Rb2LiFeO4 (C2)
functional: DFT-PBE
mass per unit volume: 3.71 g/cc
formation energy with respect to competing phases: -2 meV per atom
cohesion energy: 4.07 eV atom⁻¹

RhMo(OH)6 (R3)
functional: r²SCAN+U+rVV10
mass per unit volume: 4.47 g/cc

SCl8 (Cm)
functional: rev-vdW-DF2
mass per unit volume: 2.01 g/cc
formation energy with respect to competing phases: 27 meV per atom

CsBeVO4 (P6_3)
functional: r²SCAN+rVV10
mass per unit volume: 3.85 g/cc
formation energy with respect to competing phases: 20 meV per atom
cohesion energy: 5.71 eV atom⁻¹

Rb2KAu7 (P-3m1)
functional: DFT (r2SCAN)
mass per unit volume: 10.02 g/cc
formation energy with respect to competing phases: 28 meV per atom
cohesion energy: 2.92 eV atom⁻¹
electronic DOS g(E_F): 0.29 per eV per atom

antimony(III) oxyfluoride (C222_1)
functional: DFT-PBE
mass per unit volume: 4.79 g/cc
formation energy with respect to competing phases: 150 meV per atom
cohesion energy: 3.95 eV atom⁻¹

Mg6CoO8 (Fm-3m)
functional: DFT (r2SCAN)
mass per unit volume: 3.82 g/cc
formation energy with respect to competing phases: -10 meV per atom
cohesion energy: 5.13 eV atom⁻¹

Ba3Tl2Pb7 (C2/m)
functional: DFT (r2SCAN)
mass per unit volume: 9.21 g/cc
formation energy with respect to competing phases: 17 meV per atom
cohesion energy: 2.97 eV atom⁻¹
electronic DOS g(E_F): 0.43 per eV per atom

Ba2Mn3As2O2 (I4/mmm)
functional: DFT (r2SCAN)
mass per unit volume: 5.83 g/cc
formation energy with respect to competing phases: -10 meV per atom
cohesion energy: 4.44 eV atom⁻¹
electronic DOS g(E_F): 0.21 per eV per atom

rock salt lithium chloride (Fm-3m)
functional: DFT (r2SCAN)
mass per unit volume: 2.11 g/cc
formation energy with respect to competing phases: -2017 meV per atom
cohesion energy: 3.51 eV atom⁻¹
experiment: density = 2.068 g/cm³ (rock-salt, 298 K), cohesive energy = 3.58 eV per atom (NaCl type)

TiNi6Al (P4/mmm)
functional: DFT-PBEsol
mass per unit volume: 8.01 g/cc
electronic DOS g(E_F): 0.74 per eV per atom

Cu4TiTe4 (P-42m)
functional: DFT (r2SCAN)
mass per unit volume: 6.19 g/cc
formation energy with respect to competing phases: 24 meV per atom
cohesion energy: 3.59 eV atom⁻¹

AgI7Br2 (C2)
functional: r²SCAN+rVV10
mass per unit volume: 5.24 g/cc

CoH (Fm-3m)
functional: DFT (r2SCAN)
mass per unit volume: 7.42 g/cc
cohesion energy: 3.45 eV atom⁻¹

LuAP (C2/c)
functional: DFT-PBE
mass per unit volume: 6.60 g/cc
formation energy with respect to competing phases: 44 meV per atom
cohesion energy: 6.63 eV atom⁻¹
experiment: LuAlO3 (Pnma): density = 8.4 g/cm³ (298 K, Ce-activated)

CuZn2GaS4 (I-4)
functional: DFT (r2SCAN)
mass per unit volume: 4.27 g/cc
cohesion energy: 3.53 eV atom⁻¹

K3Au3As2 (R-3m)
functional: r²SCAN+rVV10
mass per unit volume: 6.66 g/cc
cohesion energy: 3.08 eV atom⁻¹

erbium pyrogermanate (C2/m)
functional: DFT (r2SCAN)
mass per unit volume: 6.47 g/cc
formation energy with respect to competing phases: 38 meV per atom
experiment: Er2Ge2O7 (α): density = 6.99 g/cm³

SrFe2O4 (I-4)
functional: r²SCAN+U
mass per unit volume: 3.92 g/cc
formation energy with respect to competing phases: 79 meV per atom

lithium metaphosphate (P3_1)
functional: r²SCAN+rVV10
mass per unit volume: 2.29 g/cc
cohesion energy: 5.20 eV atom⁻¹
experiment: LiPO3 (phase not stated): density = 2.55 g/cm³ (powder, 293 K)

Y2IrC2 (I4/mmm)
functional: r²SCAN+rVV10
mass per unit volume: 8.03 g/cc
formation energy with respect to competing phases: 139 meV per atom
cohesion energy: 6.81 eV atom⁻¹
electronic DOS g(E_F): 0.57 per eV per atom

SrLaVO4 (I4mm)
functional: DFT (r2SCAN)
mass per unit volume: 6.04 g/cc
formation energy with respect to competing phases: -16 meV per atom
cohesion energy: 6.33 eV atom⁻¹
electronic DOS g(E_F): 0.14 per eV per atom

K3AgSe2 (R-3c)
functional: r²SCAN+rVV10
mass per unit volume: 3.09 g/cc
formation energy with respect to competing phases: 7 meV per atom
cohesion energy: 2.93 eV atom⁻¹

CaMgAg2 (Fm-3m)
functional: DFT (r2SCAN)
mass per unit volume: 5.37 g/cc
formation energy with respect to competing phases: 34 meV per atom
cohesion energy: 2.61 eV atom⁻¹
electronic DOS g(E_F): 0.46 per eV per atom